DFT results

According to PET-OMAD-S+D3(BJ) (machine-learned potential), La3YS6 (space group P3m1, no. 156) has a unit-cell volume of 241.4 Å³ and a number of formula units Z of 1. According to CHGNet 0.3.0 (machine-learned potential), ScMnAsO (space group P4/nmm, no. 129) has a unit-cell volume (Z = 2) of 125.8 Å³ and a volume per atom of 15.72 Å³. At the DFT-LDA level, Cs2MgSiTe4 (space group I-42m) shows a unit-cell volume (16 atoms) of 565.6 Å³. According to PBE+D3(BJ), CuAu-I-type GaAs0.5Sb0.5 has a unit-cell volume (4 atoms) of 104.3 Å³. At the SCAN level, MgRh2PtB (space group P4/mmm, no. 123) shows a unit-cell volume (Z = 1) of 67.81 Å³. At the Tersoff (force field) level, ordered Ge0.125Si0.875 (space group P-43m, no. 215) shows a unit-cell volume of 162.7 Å³ and a number of atoms in the cell of 8. At the r2SCAN meta-GGA level, Na4Hf3F15 (space group R-3, no. 148) shows a unit-cell volume (hexagonal axes, 132 atoms) of 1576 Å³. According to r2SCAN meta-GGA, CsTbS2 (space group P63/mmc, no. 194) has a unit-cell volume of 234.2 Å³ and a number of formula units Z of 2. According to PET-OMAD-S (machine-learned potential), Nb2Ru2CN (space group Imm2) has a unit-cell volume of 147.3 Å³ and a number of formula units Z of 2. According to GGA-PBEsol, Lu2Pd2Pb (space group P4/mbm, no. 127) has a unit-cell volume (10 atoms) of 208.6 Å³. According to r2SCAN meta-GGA, Ba3Gd2O7 (space group I4/mmm) has a unit-cell volume (Z = 2) of 427.0 Å³. According to r2SCAN meta-GGA, AgTiVO5 (space group C2/m, no. 12) has a unit-cell volume of 782.1 Å³, a number of formula units Z of 8 and a volume per atom of 12.22 Å³.